First-principles data

| crystal | space group | method | unit cell volume [Å³] | number of formula units Z | volume per atom [Å³] |
|---|---|---|---|---|---|
| tetragonal Y5LiIn4 intermetallic | P4/mmm, No. 123 | PET-OMat-S (machine-learned potential) | 263.3 | 1 | 26.33 |